Simulation summary

Hg3BeS4 (R3m)
functional: HSE06
calculated lowest direct bandgap: 0.975 eV

CaAuO2 (No. 12)
functional: r2SCAN
formation energy: -1.71 eV/atom

neodymium magnesium titanate (No. 14)
functional: r2SCAN
remark: 4f levels left out
calculated bandgap energy: 3.85 eV

AgTlS (P-6m2)
functional: MACE-MPA-0 (machine-learned potential)
remark: without LO-TO splitting
ω_max(Γ): 177 cm^-1